Compound, Functional, Unit-cell volume [Å³], Number of atoms in the cell, Volume per atom [Å³]
sillenite Bi12SiO20, r2SCAN0, 1030, 66, 15.60